Calculated properties

Within phonons at Γ and the response to a field (r2SCAN+rVV10), SnGeS2 (space group P2_1/m, monoclinic) (temperature: 600, bands: hse06, carriers: electrons, doping: 19) is found to have a static dielectric constant used in AMSET of 23.1 and an effective energy of the polar optical phonons of 33 meV.
Within phonons at Γ and the response to a field (r2SCAN), chalcopyrite LiInTe2 (space group I-42d, tetragonal) is found to have a static dielectric constant used in AMSET of 9.1 and an effective energy of the polar optical phonons of 22 meV.
KMgBO3 (space group P2_13, cubic) was studied in phonons at Γ and the response to a field (r2SCAN), where its static dielectric constant used in AMSET equals 5.9 and its effective energy of the polar optical phonons equals 49 meV.
Within phonons at Γ and the response to a field (r2SCAN+rVV10), MgZnSeS (space group P3m1, trigonal) is found to have a static dielectric constant used in AMSET of 7.7 and an effective energy of the polar optical phonons of 40 meV.